Formula; Space group; Theory; Linear specific heat coefficient γ [mJ/(mol K²)]
PdNiCo2; #129; PBEsol+DMFT; 93.72